Calculated properties

Compound & Symmetry & System & Functional & Remark & Result \\
\hline
Ti$_5$PdPt$_4$ & P4/mmm & - & DFT-r2SCAN & - & energy above hull (E$_{hull}$) 22 meV atom⁻¹; atomization energy per atom 5.93 eV/atom; density of states at the Fermi level 0.62 per eV per atom; Sommerfeld constant without mass enhancement 14.5 mJ/(mol K²); theoretical density 12.15 g/cc; formation energy with SOC -0.895 eV/atom \\
Nb$_2$MoGa$_2$ (1 0 1) surface & P4/mbm & 7.8 Å film & PBEsol+DMFT & - & Sommerfeld coefficient γ 6.130 mJ/(mol K²) \\
anti-CdI2-type Ti$_2$O & - & - & PBEsol+DMFT & - & Sommerfeld coefficient γ 2.946 mJ/(mol K²) \\
amorphous Zr66Al34 oxide & - & - & r2SCAN+rVV10 & a learned potential made the glass & phonon entropy at 300 K 2.03 k_B per atom; zero-point vibrational energy 75.2 meV atom⁻¹ \\